Compound & Space group & System & Functional & Remark & Result \\
\hline
CoNi$_8$ intermetallic & I4/mmm, No. 139 & (100) facet, top layer 3 Ni, then CoNi$_2$ & r2SCAN meta-GGA & - & site-projected magnetic moment of the outermost Ni atoms 0.95 μ_B; site-projected magnetic moment of the outermost Co atoms 2.09 μ_B \\
Rb2LiCrI6 & C2/m & - & r2SCAN+U+rVV10 & without LO-TO splitting & highest-frequency Γ mode without LO–TO splitting 272 1/cm \\
calcite-type indium borate & - & CB electrons & r2SCAN+SOC & - & max. power factor/τ (T = 300 K) 2.9 ×10¹⁰ W/(m K² s); max. power factor/τ (T = 600 K) 8.0 ×10¹⁰ W/(m K² s); max. power factor/τ (T = 900 K) 14 ×10¹⁰ W/(m K² s) \\
Sr$_5$CaSe$_6$ (strontium calcium selenide) & C2/m, No. 12 & - & r2SCAN+rVV10 & - & mean Sr on-site force constant 81 N/m; mean Ca on-site force constant 63 N/m; mean Se on-site force constant 77 N/m \\
Na$_2$TiCrS$_4$ (sodium titanium chromium sulfide) & P2/m, No. 10 & - & GGA-PBEsol & doubtful & bulk modulus 62 GPa \\
W$_2$Cu intermetallic & P$\bar{3}$m1, No. 164 & - & r2SCAN+rVV10 & - & density of states within about 0.2 eV of the Fermi energy 0.640 states/eV per atom; avg. Fermi velocity v$_F$ 4.398 10⁵ m/s \\
CuAu(101) on top of wurtzite-type zinc oxide (11$\bar{2}$0) & - & - & r2SCAN+rVV10 & this method failed a lab check: a work of adhesion's change between two substrates & work of interfacial separation per unit area 1.22 J/m2; effective work of adhesion min(W$_{sep}$, 2γ_metal) 1.22 J/m2; contact angle 98 deg \\
magnesium palladium zinc boride (Mg2Pd5ZnB2) & P4/mbm & - & r2SCAN meta-GGA & - & average volume per atom 13.4 Å³ per atom \\